| compound | symmetry | theory | remark | result |
|---|---|---|---|---|
| AgGeSbSe₃ | P2₁/c, No. 14 | DFT-r2SCAN | - | total magnetic moment 0.00 μB/formula unit |
| CNNi₈ | Fm3̄m, No. 225 | DFT-HSE06 | another spin order may be lower | total magnetic moment per formula unit 3.29 μB |
| AgGeNi₃ | P3̄, No. 147 | r2SCAN+rVV10 | the magnetic order is undecided | total spin moment 0.13 μB per formula unit |
| Ge₅Nb₅V | I222, No. 23 | DFT-r2SCAN | the magnetic order is undecided | total magnetic moment 0.00 μB per formula unit |
| AsInTe₃ | P2₁/c, No. 14 | DFT-r2SCAN | - | total magnetic moment per formula unit 0.00 μB |
| Ba₃Ce₂P₆Pa | C2/m, No. 12 | r2SCAN+rVV10 | - | magnetic moment per formula unit 1.00 μB |
| H4MnO2Br2 | C2/m | HSEsol | not the ground state | total magnetic moment 5.00 μB per formula unit |
| Br₂N₃Rb₃ | C2/m, No. 12 | DFT-r2SCAN | - | magnetic moment per formula unit 0.00 μB |
| LiO₆RbSb₂ | P6₃/mcm, No. 193 | r2SCAN+rVV10 | - | total magnetic moment per formula unit 0.00 μB |
| BaCoInO4 | P63 | r2SCAN+U | - | net moment 0.00 μB/formula unit |
| LiSi2N3 | Cmc21 | DFT-HSE06 | - | total spin moment per formula unit 0.00 μB |
| CoF3 | P4/mbm | r2SCAN+U | - | magnetic moment per formula unit 0.00 μB |
| CoO₃Sn | R3̄, No. 148 | r2SCAN+rVV10 | other calculations of this phase find no net moment | total spin moment 3.00 μB/formula unit |
| BPSi₂ | R3m, No. 160 | DFT-r2SCAN | - | magnetic moment per formula unit 0.00 μB |
| WMn2B4 | Immm | DFT-PBEsol | - | net magnetic moment 3.34 μB per formula unit |
| AgO₆V₂ | P1̄, No. 2 | DFT-HSE06 | other calculations of this phase find no net moment | total magnetic moment 1.00 μB per formula unit |
| NiPd | Fd3̄m, No. 227 | DFT-r2SCAN | - | total magnetic moment 1.15 μB per formula unit |
| AlTa₄Te₈ | F4̄3m, No. 216 | DFT-r2SCAN | the magnetic order is undecided | magnetic moment 0.69 μB/formula unit |
| Eu₂GeRu | Amm2, No. 38 | DFT-r2SCAN | - | total spin moment per formula unit 14.0 μB |
| CuTiF6 | P4/mmm | r2SCAN+U | - | total spin moment per formula unit 0.00 μB |
| F₄O₄P₂Sr | P4/nbm, No. 125 | r2SCAN+rVV10 | - | net magnetic moment 0.00 μB/formula unit |
| B₄ScW₂ | Immm, No. 71 | DFT-PBEsol | - | total magnetic moment 0.00 μB per formula unit |
| arsenolite (As₄O₆) | - | DFT-r2SCAN | - | total spin moment per formula unit 0.00 μB |
| GaMnNi₂ | I4/mmm, No. 139 | DFT-r2SCAN | - | total magnetic moment per formula unit 4.73 μB |